1. cubic MgAl2O4(110) grown on cubic ZnCr2O4(110), coincidence cell 2: r²SCAN+rVV10 work of separation 4.72 J/m², shortest distance across 1.92 Å, interface dipole -0.0670 eV
2. B6 Ba3 O16 Si2 (P-1, triclinic), boron-site beryllium (Be_{B}), 2i site, fractional coordinates 0.32, 0.76, 0.3, growth regime where this defect forms most readily: r²SCAN with HSE06 band edges formation energy with Fermi level at valence band top (charge +1) 1.70 eV, formation energy with Fermi level at valence band top (charge 0) 1.60 eV, formation energy with Fermi level at valence band top (charge -1) 2.81 eV
3. I3 Ni1 (R-3, rhombohedral): r²SCAN+U+rVV10 magnetic moment 0.0 μB per atom
4. Hf5 N1 Si3 (P6_3/mcm, hexagonal), aluminum at an interstitial site (Al_{i}): r2SCAN (remark: with the framework broken) binding energy of one added Al atom -4.72 eV
5. melt-quenched amorphous Si0.79Li0.21O1.685: r²SCAN+rVV10 (remark: a learned potential made the glass) harmonic heat capacity (500 K) 1.05 J/(g K), harmonic heat capacity (600 K) 1.12 J/(g K)
6. GaAl3N3As (P3m1): rVV10 lowest optical phonon at the zone centre (negative if imaginary) 43.89 cm⁻¹
7. ordered ZnS0.25Se0.25Te0.5 (Cm, monoclinic), uniaxial [010] strain of -1.5%: LDA energy relative to the unstrained cell 1.372 meV/atom, uniaxial stress, positive in tension -1.244 GPa
8. Ca1 Ga1 La1 Sn1 (Amm2, orthorhombic): PET-OMat-S (machine-learned potential) shear modulus (Hill average) 23.39 GPa, Young's modulus (Hill average) 59.90 GPa, Poisson's ratio (Hill average) 0.281, longitudinal speed of sound in a polycrystal 3.867 km/s, transverse speed of sound in a polycrystal 2.136 km/s, elastic Debye temperature 228.7 K
9. LaMgCu4 (F-43m): r2SCAN volume 16 Å³ per atom
10. C1 Ti2 (Pnma, orthorhombic): r2SCAN shear modulus 93.6 GPa, Young's modulus 237 GPa, Poisson ratio 0.26, density 4.50 g/cm³, hydrostatic bulk modulus 167 GPa, universal anisotropy index 0.32
11. lanarkite (Pb2O(SO4)), valence-band holes: HSE06 + SOC highest power factor over relaxation time (300 K) 13 ×10¹⁰ W/(m K² s), highest power factor over relaxation time (600 K) 25 ×10¹⁰ W/(m K² s), highest power factor over relaxation time (900 K) 33 ×10¹⁰ W/(m K² s)
12. Li1 Mn1 O4 P1 (Pnma, orthorhombic): PBEsol, on the structure from r²SCAN+U electronic permittivity in PBEsol 3.33